Task: estimate the r²SCAN result for ScNi4P2 (P42/mnm, no. 136).
Answer: phonon-limited resistivity at 300 K along the most conductive direction (r2SCAN, with any spin-orbit correction) 32.82 micro-ohm cm

Q: What does r²SCAN give for Nb5Be2Si (I4/mcm, no. 140) (spin-orbit: if heavy)?
A: The phonon-limited resistivity at 300 K along the most conductive direction (r2SCAN, with any spin-orbit correction) is 65.52 micro-ohm cm, the maximum-to-minimum directional resistivity ratio from r2SCAN with any spin-orbit coupling correction is 1.30, the r2SCAN Ziman electron-phonon resistivity at 77 K, SOC-corrected where applicable is 12.00 micro-ohm cm, the temperature coefficient of the phonon-limited resistivity at 300 K (r2SCAN, with any spin-orbit correction) is 0.371 % per K, the τ_Drude (300 K, r2SCAN, SOC-corrected where applicable) is 6.2 fs and the unscreened plasma frequency (r2SCAN, spin-orbit corrected where applicable) is 3.18 eV.